| crystal | space group | system | functional | remark | result |
|---|---|---|---|---|---|
| Cr5GeB2 | I4/mcm | - | r2SCAN meta-GGA | - | net moment 0.00 μB per atom |
| B4 magnesium selenide | - | - | GGA-PBEsol | - | volume 26.2 Å³ per atom |
| Ag4ZnS3 | P1 | - | r2SCAN+rVV10 | - | net moment 0.00 μB per atom |
| V4Pd5 | I4/mmm | - | r2SCAN meta-GGA | - | shear modulus 67.9 GPa; Young's modulus 179 GPa; Poisson ratio 0.32; density 9.40 g/cm³; hydrostatic bulk modulus 165 GPa; universal anisotropy index 0.97 |
| calcium peroxide | C2/c | - | r2SCAN meta-GGA | - | mean phonon frequency (Ca) 234 cm-1; mean phonon frequency (O) 386 cm-1 |
| Mg3SnTe4 | I-42m | - | r2SCAN+rVV10 shifted to the HSE06 gap | - | theoretical onset above band gap 0.68 eV; onset of direct absorption at 10 per μm 2.18 eV; direct absorption at 589 nm 1.2 per μm; efficiency of an ideal solar cell 0.5 μm thick by direct absorption 12.5 % |
| K2NbRuO6 | Fm-3m | - | r2SCAN+SOC | - | density of states within about 0.2 eV of the Fermi level 0.518 states/eV per atom |
| cesium 5-azidotetrazolate | P212121 | (111) surface, N (out of CsN2) termination above N (out of CN2), N, a half-occupied layer of N, N, a half-occupied layer of N and N, from the bulk band edges | HSE06 hybrid DFT | - | surface ionization energy 6.73 eV |
| Ca3SbP | Cmcm | - | HSE06 hybrid DFT | - | theoretical least direct gap 1.09 eV; theoretical band gap with spin-orbit coupling 1.04 eV; theoretical least direct gap with spin-orbit coupling 1.05 eV |
| orthorhombic scandium molybdate | - | Mo-on-Sc antisite (MoSc) | HSE06 hybrid DFT | further charges may be stable | transition level above valence band (+3/+2) 1.59 eV; transition level below conduction band (+3/+2) 3.55 eV; transition level above valence band (+2/+1) 2.39 eV; transition level below conduction band (+2/+1) 2.76 eV; transition level above valence band (+1/0) 3.16 eV; transition level below conduction band (+1/0) 1.98 eV |
| V2MoMn | - | (110) film, about 8 Å thick | HSE06 hybrid DFT | - | density of states within about 0.2 eV of the Fermi level 0.696 states/eV per atom |
| NiPd6Au | P4/mmm | - | r2SCAN meta-GGA | - | net moment 0.35 μB per atom |
| chalcopyrite CuTlSe2 | - | on the lattice of CuInSe2 | DFT-LDA | without LO-TO splitting | top optical phonon 248 cm⁻¹ |
| titanium phosphide | P63/mmc | - | r2SCAN meta-GGA | - | bulk modulus 146 GPa |
| Y4RuSe3 | Cmmm | - | r2SCAN meta-GGA | - | mean interband ε2 from 800 to 2500 nm 6.1 |
| boron nitride | P63/mmc | N-on-B antisite (NB) | HSE06 hybrid DFT | further charges may be stable; The perfect crystal gains by a distortion that a defect or a carrier set off in another calculation, so it is probably unstable at 0 K, and these numbers are for the undistorted form | transition level above valence band (+1/0) 1.46 eV; transition level below conduction band (+1/0) 3.30 eV |